DFT results

crystal  symmetry  functional  remark  result
CoSi  C2/m  N12  -  cell volume V (16 atoms) 183.5 Å³
ordered AlAs0.25P0.75  P-43m  PET-OMat-S (machine-learned potential)  -  conventional cell volume 172.0 Å³; number of atoms in the cell 8
KNb2O4  Pmm2  r²SCAN  -  conventional cell volume (14 atoms) 203.6 Å³
BaNH  Pnma  r²SCAN  -  unit-cell volume 212.9 Å³; number of atoms in the cell 12
MoCo  Pmma  r²SCAN  -  cell volume V 50.56 Å³; number of atoms in the cell 4
Zr6TaN8  Fm-3m  r²SCAN  -  unit cell volume (Z = 4) 748.8 Å³
Ta2PtSe4S2  C2/m  r²SCAN+rVV10  -  unit cell volume 387.5 Å³; number of atoms in the cell 18
Gd4Bi2O9  I4/m  r²SCAN  -  volume of the conventional unit cell (Z = 4) 1049 Å³
Zr5Sb4  P63/mcm  GGA-PBEsol  -  cell volume V 388.4 Å³; number of atoms in the cell 18
PdPtAu7  P-31m  r²SCAN  -  cell volume V (Z = 2) 305.2 Å³; volume per atom 16.96 Å³
Cs2HgF4  I4/mmm  GGA-PBEsol  -  unit cell volume 309.6 Å³; number of formula units Z 2; volume per atom 22.11 Å³
LuSnGe  Cmcm  r²SCAN  -  volume of the unit cell 268.8 Å³; number of atoms in the cell 12
In2TeSe  R3m  PET-OMat-S+D3(BJ) (machine-learned potential)  -  unit cell volume (hexagonal axes) 385.3 Å³; number of formula units Z 3
CuBi  Fm-3m  MACE-MPA-0 (machine-learned potential)  -  volume of the unit cell 179.9 Å³; number of atoms in the cell 8
Ba2Sr2HfZr3O12  P-1  r²SCAN  -  unit cell volume 286.6 Å³; number of formula units Z 1; volume per atom 14.33 Å³
SnGeSi  P3m1  PET-OMat-S (machine-learned potential)  -  unit cell volume (6 atoms) 159.5 Å³
HfGe3O8  Cmmm  r²SCAN  -  unit cell volume 242.9 Å³; number of atoms in the cell 24
ScTa2Ga4  I4/mmm  SevenNet-l3i5 (machine-learned potential)  -  volume of the conventional unit cell (Z = 2) 249.5 Å³; volume per atom 17.82 Å³
MgAl2Se4  P-42m  r²SCAN  -  cell volume 177.1 Å³; number of atoms in the cell 7
MgCu2SnTe4  I-4  PET-MAD-S 1.6 (machine-learned potential)  -  unit-cell volume (16 atoms) 480.1 Å³
ordered In0.4Sc0.4Al0.2N  R3m  r²SCAN  -  conventional cell volume (hexagonal axes) 337.6 Å³; number of atoms in the cell 30
BaRu2Sb2  I4/mmm  MACE-MPA-0 (machine-learned potential)  -  unit-cell volume (10 atoms) 239.6 Å³
Sc3CoIn2  P4/mmm  BEEF-vdW  -  volume of the unit cell (Z = 1) 122.4 Å³
Ca3NiN2O  P4/mmm  SOGGA  not the ground state  cell volume V (7 atoms) 101.1 Å³